Simulation summary

cubic OsBaO$_3$ [Pm$\bar{3}$m] by DFT (r2SCAN) => unscreened plasma energy of free electrons 3.03 eV, lowest plasmon 1.58 eV, width of clear window above plasmon 1.79 eV, sunlight absorbed by an opaque piece 57 %, daylight through a 10 nm film 93 %, mean interband ε2 from 800 to 2500 nm 14
triclinic InCoBaO$_4$ [P$\bar{1}$] by r2SCAN+U => volume 13 Å³/atom
cubic RuV$_7$ [Im$\bar{3}$m] by hybrid DFT (HSE06) => formation energy -0.2 eV/atom
monoclinic AgCuK$_4$As$_2$ [C2/m] by r2SCAN+rVV10 => electrons per atom (filled shells, K 3p) 6.0, band centre from the valence band top (filled shells, K 3p) -14.70 eV, electrons per atom (filled shells, Cu 3d) 9.8, band centre from the valence band top (filled shells, Cu 3d) -1.89 eV, electrons per atom (filled shells, Ag 4d) 9.8, band centre from the valence band top (filled shells, Ag 4d) -4.23 eV
orthorhombic AlPd$_8$Sb$_2$ [Immm] by DFT (r2SCAN) => resistivity times mean free path along worst axis 22.6 ×10⁻¹⁶ Ω m²
a-In$_{20}$Ge$_{14}$Se$_{50}$S$_{16}$ (at.%) by r2SCAN+rVV10 (remark: a learned potential made the glass) => harmonic heat capacity (500 K) 0.313 J/(g K), harmonic heat capacity (600 K) 0.316 J/(g K)
SrCaPdAu [F-43m] by DFT (r2SCAN) => colour CIELAB (L*) 82, colour CIELAB (a*) 0.00, colour CIELAB (b*) 7, colour CIELAB (C*) 7
monoclinic Sn$_3$InPt$_2$Ba$_2$ [Cm] by DFT (r2SCAN) => mean Bader basin volume (Ba) 28.3 Å³, mean Bader basin volume (Pt) 27.1 Å³, mean Bader basin volume (In) 26.3 Å³, mean Bader basin volume (Sn) 27.5 Å³
Ac2OTe2 [Ibam] by r2SCAN+rVV10 => formation energy -2.6 eV/atom
orthorhombic LiK$_3$Si$_4$ [Pnma], calculated at 300 K by DFT (r2SCAN) => frequency below which heat is carried in 100 nm grains (50%) 36 cm-1, frequency below which heat is carried in 100 nm grains (90%) 104 cm-1
CsBa2Cr2F11 [I4/mmm], (001) surface, ending in CsF over Cr, from the bulk band edges by hybrid DFT (HSE06) => surface electron affinity 1.0 eV
monoclinic NH$_5$VSe$_2$O$_7$ [P2$_1$/m] by r2SCAN+U => distance to the next valence band of its spin 0.95 eV
tetragonal PbTiO$_3$(100)/TmNiSb(100) stack by r2SCAN+rVV10 with HSE06 band edges (remark: 4f levels left out) => valence offset (film less substrate) -2.50 eV, conduction offset (film less substrate) -0.0279 eV
monoclinic Pt$_4$Pd$_3$Fe$_2$ [C2/m] by DFT (r2SCAN) => sizes of spin moments (with spin-orbit coupling, Fe) 3.51 μB, sizes of spin moments (with spin-orbit coupling, Pd) 0.24 μB, sizes of spin moments (with spin-orbit coupling, Pt) 0.33 μB, net spin moment (with spin-orbit coupling) 8.77 μB per formula unit
triclinic C$_{11}$H$_{10}$ClCuN$_3$O$_2$ [P$\bar{1}$] by r2SCAN+rVV10 => gap slope with pressure 18.4 meV/GPa, calculated gap slope with log volume -0.27 eV, calculated least direct gap slope with log volume -0.24 eV, hydrostatic bulk modulus 14.9 GPa
triclinic Mn$_2$Fe$_3$SnP$_6$O$_{24}$ [P1], 119Sn Mössbauer resonance by DFT (r2SCAN) => isomer shift against CaSnO3 or SnO2 (Sn) -0.25 mm/s, quadrupole splitting (Sn) -0.30 mm/s, field gradient Vzz (Sn) 3.26 ×10²¹ V/m², field gradient's asymmetry (Sn) 0.80
trigonal Al$_2$Ti$_8$C$_3$N$_3$ [P$\bar{3}$m1] by DFT (r2SCAN) => volume 12 Å³/atom
tetragonal LaCaON [P4/mmm] by DFT (r2SCAN) => field gradient Vzz (N) 2.32 ×10²¹ V/m², field gradient's asymmetry (N) 0.00, quadrupole coupling size (N) 1.15 MHz, highest NQR line (N) 0.861 MHz
orthorhombic Ta$_6$BaO$_{16}$ [Amm2], P on the O site (site 4 of 10), 1 in every 32 substituted by DFT-LDA => net spin moment of the cell 1 μB, largest spin moment on one atom 0.642 μB
Fd-3m LaRh2(100) on Fm-3m Li2O(111), fit 2 by r2SCAN+rVV10 (remark: this method failed a lab check: work of separation) => work of separation 0.945 J/m²
Al2CO [P-4m2], at 600 K by DFT (r2SCAN) => frequency below which heat is carried (50%) 191 cm-1, frequency below which heat is carried (90%) 359 cm-1
Mg2PdAu4 [I4/mmm] by DFT (r2SCAN) => field gradient Vzz (Mg) 1.80 ×10²¹ V/m², field gradient's asymmetry (Mg) 0.40, quadrupole coupling size (Mg) 8.65 MHz, highest NQR line (Mg) 2.52 MHz, field gradient Vzz (Pd) -5.86 ×10²¹ V/m², field gradient's asymmetry (Pd) 0.00
monoclinic TiCu$_2$Te$_3$ [C2/m], Cu 2p core level, reference: copper, in space group 225 by DFT (r2SCAN) => binding energy from the Fermi level 933.10 eV, binding energy shift 0.40 eV, initial state part of the shift -0.10 eV, screening part of the shift 0.50 eV
orthorhombic MgBa$_2$AsP [Cmc2$_1$] by r2SCAN+rVV10 and r2SCAN => strongest infrared line 282 cm-1, strongest infrared line's intensity 477 km/mol, total infrared intensity 2058 km/mol, highest polar longitudinal frequency 319 cm-1